monoclinic TaMo$_{5}$ (space group P2/m), -1% uniaxial strain along [100] / r2SCAN / distance from Ta to its farthest first-shell neighbor: 2.767 angstrom / mean lateral strain ε$_{lat}$: 0.326 %